## monoclinic Cs2Hg2UBr6 (cesium mercury uranium bromide) (C2/m, #12)
r2SCAN+rVV10 results
average electron effective mass: 24.00 m₀

## tetragonal KLaZrO$_{4}$ (P$\bar{4}$2$_{1}$m)
r²SCAN results
n-type DOS effective mass: 1.5 m₀
CB effective density of states at 300 K: 4.6e+19 cm^-3
splitting between the lowest and second-lowest conduction bands: 0.08 eV
effective hole mass: 15 m₀
hole DOS effective mass: 16 m₀
valence band effective density of states N$_{v}$ at 300 K: 1.6e+21 cm^-3

## tetragonal Hf$_{3}$Ag$_{4}$ (I4/mmm)
r²SCAN results
B$_{0}$: 130 GPa

## orthorhombic W$_{2}$Mo$_{4}$RuIr (Pmmm)
PBEsol results
B$_{0}$: 310 GPa

## beta-Zn$_{2}$V$_{2}$O$_{7}$ (C2/m), sheared by +1.8% between the [010] and [100] axes
DD-RSH-CAM results
calculated band gap: 5.34 eV

## orthorhombic CaHg$_{3}$STe$_{3}$ (Amm2)
SCAN results
average volume per atom: 34.4 Å3/atom

## hexagonal LaAlBi$_{2}$ (P6/mmm)
PBEsol results
average volume per atom: 29.0 Å3/atom

## tetragonal CaMoS$_{4}$ (I4$_{1}$/a)
HSE06 results
average volume per atom: 24.4 Å3/atom

## rhombohedral V$_{7}$W$_{6}$ (R$\bar{3}$m)
r²SCAN results
product of resistivity and electron mean free path along the least favourable axis: 24.7 ×10⁻¹⁶ Ω m²

## junction between Bi0.5La0.5InO3 and PbZrO3, strained to Bi0.5La0.5InO3 (001)
a dielectric-dependent hybrid + SOC results
valence band step from the second layer to the first layer: -0.188 eV
calculated band gap E$_{g}$ of the first layer: 3.988 eV
calculated band gap E$_{g}$ of the second layer: 3.627 eV

## triclinic TlSb$_{2}$Se (P$\bar{1}$)
r²SCAN results
E$_{form}$: -0.08 eV per atom

## monoclinic CaLaFe$_{2}$O$_{6}$ (P2$_{1}$/m)
r2SCAN+U results
unsigned quadrupole coupling constant (QCC) of La: 29.2 MHz
highest La NQR frequency: 5.80 MHz